Simulation summary

We ran r2SCAN0 on triclinic hafnium tungsten oxide (Hf₇WO₁₆) (P1) (remark: the magnetic order is undecided) and found that its magnetic moment per formula unit is 2.00 μB.
We ran r2SCAN+U on tetragonal copper hafnium oxide (Cu₂HfO₄) (I4₁/a) (remark: the magnetic order is undecided) and found that its total spin moment is 0.00 μB per formula unit.